DFT results

According to r2SCAN+rVV10, rhombohedral Mo₃Te₅Se [R3] has a volume of the conventional unit cell (hexagonal axes, Z = 3) of 683.4 Å³ and a volume per atom of 25.31 Å³.
At the DFT (PBE) level, CsCl-type CsAu [Pm-3m] shows a volume of the conventional unit cell of 83.58 Å³ and a number of atoms in the cell of 2.
According to hybrid DFT (HSE06), orthorhombic strontium gallium tin germanide Sr₃Ga₂SnGe [Imm2] has a volume of the conventional unit cell of 412.5 Å³ and a number of atoms in the cell of 14.
At the PET-MAD-S 1.6 (machine-learned potential) level, tetragonal scandium aluminum nitride ScAlN₂ [P-4m2] shows a volume of the conventional unit cell of 49.46 Å³ and a number of formula units Z of 1.
According to hybrid DFT (HSE06), orthorhombic iron cobalt boride Fe₃CoB₂ [Fmm2] has a volume of the conventional unit cell (Z = 4) of 225.8 Å³.
According to hybrid DFT (HSE06), La2GaFeO6 [R-3] (remark: not the ground state) has a volume of the conventional unit cell (hexagonal axes, 30 atoms) of 357.9 Å³.
At the r2SCAN+rVV10 level, trigonal gallium bismuth selenide GaBi₄Se₇ [P-3m1] shows a volume of the conventional unit cell (12 atoms) of 331.3 Å³ and a volume per atom of 27.61 Å³.
According to r2SCAN+D3(BJ)-ATM, 1T-PtSe2 [P-3m1] (remark: doubtful: it relaxed to a cell whose proportions differ from the given one's by over 8%) has a volume of the conventional unit cell of 64.50 Å³ and a number of formula units Z of 1.
According to r2SCAN+U, triclinic chromium titanium fluoride CrTiF₆ [P-1] has a volume of the conventional unit cell of 100.1 Å³ and a number of atoms in the cell of 8.
According to r2SCANh, alpha-cadmium diphosphide has a volume of the conventional unit cell (12 atoms) of 279.6 Å³ and a volume per atom of 23.30 Å³.
At the MACE-MPA-0 (machine-learned potential) level, tetragonal hafnium silicate (HfSiO₄) [I-4m2] shows a volume of the conventional unit cell (12 atoms) of 137.7 Å³.
At the hybrid DFT (HSE06) level, hexagonal platinum lead silicide Pt₂PbSi₂ [P6₃/mmc] shows a volume of the conventional unit cell (Z = 2) of 183.5 Å³ and a volume per atom of 18.35 Å³.
At the DFT (PBE) level, rutile-type nickel fluoride (remark: doubtful: it relaxed to a cell whose proportions differ from the given one's by over 8%) shows a volume of the conventional unit cell (6 atoms) of 69.05 Å³.
According to DFT (r2SCAN), C38-type manganese aluminum germanide has a volume of the conventional unit cell of 89.04 Å³ and a number of atoms in the cell of 6.
According to DFT (PBEsol), rhombohedral K₂Al₃Ga₃ intermetallic [R3m] has a volume of the conventional unit cell (hexagonal axes, 24 atoms) of 521.6 Å³.
At the optB86b-vdW level, NaAsSe2 [Pbca] shows a volume of the conventional unit cell (64 atoms) of 1659 Å³.
At the DFT (LDA) level, tetragonal WNi intermetallic [P4/mmm] shows a volume of the conventional unit cell of 25.32 Å³ and a number of atoms in the cell of 2.
At the DFT (r2SCAN) level, MgAl3 [Pm-3m] shows a volume of the conventional unit cell (Z = 1) of 68.92 Å³.
At the HSE06+D3(BJ) level, C10H20MgO12 [P-1] shows a volume of the conventional unit cell of 366.9 Å³ and a number of formula units Z of 1.
At the DFT (PBEsol) level, cubic aluminum monoselenide (AlSe) [Fm-3m] shows a volume of the conventional unit cell of 157.8 Å³, a number of atoms in the cell of 8 and a volume per atom of 19.73 Å³.
At the DFT (PBEsol) level, orthorhombic TaRuZnNi intermetallic [Pmmm] shows a volume of the conventional unit cell (4 atoms) of 54.16 Å³.
At the PET-MAD-S 1.6+D3(BJ) (machine-learned potential) level, monoclinic scandium aluminum indium nitride Sc₅AlIn₂N₈ [P2] shows a volume of the conventional unit cell of 178.2 Å³ and a number of atoms in the cell of 16.
According to rev-vdW-DF2, hexagonal MgSnSeTe [P6₃mc] has a volume of the conventional unit cell (Z = 2) of 251.5 Å³.
According to MACE-MPA-0 (machine-learned potential), trigonal ScBN₂ [P3m1] has a volume of the conventional unit cell of 39.90 Å³ and a number of atoms in the cell of 4.
According to PET-MAD-S 1.6 (machine-learned potential), rhombohedral Al₃B₄N₇ [R3m] has a volume of the conventional unit cell (hexagonal axes) of 328.8 Å³ and a number of formula units Z of 3.
According to DFT (r2SCAN), tetragonal Zr₂AuZn intermetallic [P4/mmm] has a volume of the conventional unit cell of 75.98 Å³ and a number of atoms in the cell of 4.
At the hybrid DFT (HSE06) level, tetragonal YAg₂Ga₂ intermetallic [I4/mmm] shows a volume of the conventional unit cell of 201.7 Å³, a number of atoms in the cell of 10 and a volume per atom of 20.17 Å³.
According to r2SCAN+rVV10, Nb3C14Te6 [P-6] has a volume of the conventional unit cell (Z = 1) of 397.9 Å³.
At the DFT (PBEsol) level, monoclinic Mn₄S₅O₃ [Pm] (remark: not the ground state) shows a volume of the conventional unit cell (Z = 1) of 169.3 Å³.
According to DFT (LDA), cubic In₃BN₄ [P-43m] has a volume of the conventional unit cell (8 atoms) of 97.80 Å³.
According to DFT (PBE), CsCl-type cesium iodide has a volume of the conventional unit cell of 101.6 Å³, a number of atoms in the cell of 2 and a volume per atom of 50.82 Å³.
At the mBEEF level, hexagonal Mo₃AsP₂ [P-6m2] shows a volume of the conventional unit cell of 87.66 Å³ and a number of formula units Z of 1.